First-principles data

Ag4SnSb (P4/mmm)
functional: PET-MAD-S 1.6 (machine-learned potential)
softest optical mode frequency at q = 0 (negative if unstable): 44.09 1/cm

1L tungsten diselenide on a platinum(110) electrode
functional: r2SCAN+rVV10 with HSE06 band edges
remark: this method failed a lab check: a barrier's change between two contacts, against spectra
n-SBH: 1.01 eV
p-SBH: 0.739 eV